Calculated properties

r2SCAN predicts that NaGeNbO5 [No. 9] has a unit cell volume (Z = 4) of 413.1 Å³.
PBE gives AuNaCs2Cl6 [No. 139] a unit-cell volume (20 atoms) of 653.0 Å³ and a volume per atom of 32.65 Å³.
r2SCAN+U gives CoBaGeO4 [No. 9] a conventional cell volume of 444.9 Å³ and a number of atoms in the cell of 28.
r2SCAN predicts that GaSrPO [No. 186] has a conventional cell volume (Z = 2) of 156.7 Å³.